Computed values

At the r2SCAN meta-GGA level, V12Pt3Ga (space group Pmmm) shows an electrons per atom (filled shells, V 3d) of 4.0, a band centre from the Fermi level (filled shells, V 3d) of -1.76 eV, an electrons per atom (filled shells, Pt 5d) of 8.7, a band centre from the Fermi level (filled shells, Pt 5d) of -4.90 eV, an electrons per atom (filled shells, Ga 4s) of 1.2 and a band centre from the Fermi level (filled shells, Ga 4s) of -7.44 eV.
According to SCAN, Al2CO (space group Pmc2_1, no. 26) has a net moment of 0.00 μB/atom.